Calculated properties

TiPuCaO6 (space group P-31c, #163) was studied in DFT (r2SCAN), where its energy above hull (E_hull) equals 90 meV per atom, its cohesive energy equals 6.04 eV atom⁻¹, its D_calc equals 5.83 g/cc and its energy of formation including the spin-orbit interaction equals -3.084 eV atom⁻¹.

SnInCuS4 (space group Imma, #74) was studied in DFT (r2SCAN), where its energy above hull (E_hull) equals 0.0 meV per atom, its cohesive energy equals 3.65 eV atom⁻¹, its D_calc equals 4.85 g/cc and its energy of formation including the spin-orbit interaction equals -0.590 eV atom⁻¹. As measured, SnInCuS4 (cubic, Fd-3m) has a density of 4.906 g/cm³ (calculated from X-ray cell).

Within r2SCAN+rVV10, C3H2CuN7 (space group P21/c, #14) is found to have an energy above hull (E_hull) of 245 meV per atom, a cohesive energy of 4.90 eV atom⁻¹ and a D_calc of 2.59 g/cc.

Within DFT (r2SCAN), Tl2GeF7 (space group P1, #1) is found to have an energy above hull (E_hull) of 44 meV per atom, a cohesive energy of 3.77 eV atom⁻¹, a D_calc of 5.88 g/cc and an energy of formation including the spin-orbit interaction of -2.309 eV atom⁻¹.

Within DFT (r2SCAN), NbTeO5 (space group P1, #1) is found to have an energy above hull (E_hull) of 51 meV per atom, a cohesive energy of 5.17 eV atom⁻¹, a D_calc of 5.70 g/cc and an energy of formation including the spin-orbit interaction of -1.884 eV atom⁻¹.

Within r2SCAN+U, Pd3CuK2F12 (space group C2/m, #12) is found to have an energy above hull (E_hull) of 61 meV per atom and a D_calc of 3.83 g/cc.

wolframite-type W2ScNaO8 was studied in DFT (r2SCAN), where its energy above hull (E_hull) equals 7 meV per atom, its cohesive energy equals 6.34 eV atom⁻¹, its D_calc equals 6.43 g/cc and its energy of formation including the spin-orbit interaction equals -2.679 eV atom⁻¹. As measured, it has a density of 6.34 g/cm³ (single crystal).

C5H4AgN5O4 (space group P21/c) was studied in r2SCAN+rVV10, where its energy above hull (E_hull) equals 412 meV per atom, its cohesive energy equals 4.74 eV atom⁻¹ and its D_calc equals 2.54 g/cc.